| crystal | symmetry | system | functional | remark | result |
|---|---|---|---|---|---|
| Gd2SbO2 | Cmce | temperature: 300 | HSE06 | - | share of the heat-carrying phonons' scattering that is by four-phonon collisions at 300 K by the Boltzmann equation in HSE06 7.1 %; free path beyond which half of the heat is carried at 300 K by the Boltzmann equation in HSE06 15.8 nm |
| P4₂/mnm RuO₂(100)/R3̄m Bi₂Te₃(0001) junction | - | - | r2SCAN+rVV10 | this method failed a lab check: work of separation | work of separation 0.281 J/m² |